Compound & Symmetry & Case & Method & Remark & Result \\
\hline
C$_{64}$B$_{18}$N$_{18}$ glass (ρ = 2.309 g/cm³) & - & - & r2SCAN+rVV10 & a learned potential made the glass & elastic modulus (E) 246 GPa; mean coordination number (MCN) 3.03; bond length (mean) 1.444 Å; formation energy per atom (E$_{form}$) 0.159 eV per atom; hydrostatic pressure 4.6 GPa \\
triclinic Cu$_{3}$NiO$_{4}$ (copper nickel oxide) & P$\bar{1}$ & - & r2SCAN+U & - & theoretical density 6.43 g/cc; E$_{compound}$ − E$_{competing}$ phases 39 meV atom⁻¹ \\
rhombohedral Tl$_{2}$U$_{3}$HfO$_{12}$ (thallium uranium hafnium oxide) & R$\bar{3}$m & - & r2SCAN & - & electron mass m* in the basal (ab) plane 12 m_0; m$_{e}$*[001] 21 m_0 \\
PtCuTe4 & P2/m & - & r2SCAN+SOC & - & density of states within about 0.4 eV of the Fermi energy 0.489 states/eV per atom \\
FeCoAl2 & I4/mmm & - & r2SCAN+SOC & - & m$_{orb}$(Co) for M ∥ a 0.027 μ_B \\
tetragonal Zr-Co-Zn compound Zr$_{6}$CoZn & I4/mmm & - & r2SCAN & - & shear modulus G 44.3 GPa; elastic modulus (E) 116 GPa; Poisson ratio 0.31; theoretical density 6.82 g/cc; bulk modulus 103 GPa; elastic anisotropy (universal index) 0.85 \\
hexagonal Ti$_{4}$ZnGeN$_{2}$ & P$\bar{6}$m2 & - & r2SCAN & - & interband contribution to ε$_{2}$ at 0.5 eV 69; interband contribution to ε$_{2}$ at 0.75 eV 56; interband contribution to ε$_{2}$ at 1 eV 46; interband contribution to ε$_{2}$ at 1.25 eV 32; interband contribution to ε$_{2}$ at 1.5 eV 26; interband contribution to ε$_{2}$ at 2 eV 18 \\
YZn8Co15S32 & R-3m & - & r2SCAN & - & shear modulus G 56 GPa; elastic modulus (E) 145 GPa \\
rhombohedral Mg$_{4}$TeSe$_{3}$ & R3m & F-for-Te substitution, under the most favorable growth conditions for the defect & r2SCAN+rVV10 with HSE06 band edges & - & formation energy at the VBM for charge state +1 -0.45 eV \\
tetragonal Ce$_{3}$Pu$_{2}$O$_{9}$ (cerium plutonium oxide) & I$\bar{4}$m2 & - & r2SCAN & - & density of states at the Fermi energy including spin-orbit interaction 1.04 per eV per atom \\
hexagonal zirconium disulfide & P6$_{3}$mc & Al-for-Zr substitution & r2SCAN+rVV10 with HSE06 band edges & further charges may be stable & ε(−1/+1) − E$_{v}$ 0.29 eV; E$_{c}$ − ε(−1/+1) 1.49 eV \\
ilmenite-type ZnTiO3 & R-3 & Cl on O's site & r2SCAN with HSE06 band edges & further charges may be stable & ZPL (h⁺ capture at q = 0) 3.85 eV; Franck–Condon shift for hole capture at charge 0 0.85 eV; mean phonon energy of the q → q + 1 hole-capture transition with q = 0 66 meV; lower bound on the Huang–Rhys factor S for hole capture in charge state 0 12.9; classical activation energy for non-radiative capture of a hole by the defect with charge 0 2.63 eV; free-to-bound emission peak (radiative hole capture, initial q = 0) 3.00 eV \\
orthorhombic Y-Bi compound Y$_{5}$Bi & Cmmm & - & r2SCAN & - & N_4d(E$_{F}$) of Y in states/(eV·Y atom) 0.84; N_6s(E$_{F}$) of Bi in states/(eV·Bi atom) 0.020; N_6p(E$_{F}$) of Bi in states/(eV·Bi atom) 0.24 \\
monoclinic chromium metaphosphate & C2/c & - & r2SCAN+U & - & elastic constant C$_{44}$ 47.3 GPa; elastic constant C$_{55}$ 67.7 GPa; elastic constant C$_{66}$ 72.6 GPa; elastic constant C$_{15}$ -16.5 GPa; elastic constant C$_{25}$ 13.1 GPa; elastic constant C$_{35}$ 10.6 GPa \\
tetragonal Sc-Mg-Co compound Sc$_{4}$MgCo$_{3}$ & P4/mmm & - & r2SCAN & - & magnetisation μ$_{0M}$ 0.095 T; DOS spin polarization at E$_{F}$ 57 % \\
monoclinic La$_{2}$YRhO$_{6}$ (lanthanum yttrium rhodium oxide) & P2$_{1}$/c & - & r2SCAN & without LO-TO splitting & ω$_{max}$(Γ) 649 cm⁻¹ \\